First-principles data

Calculations on WMoSi2 (space group P4mm) with PET-OMAD-S (machine-learned potential) yield a unit cell volume (4 atoms) of 55.31 Å³ and a volume per atom of 13.83 Å³.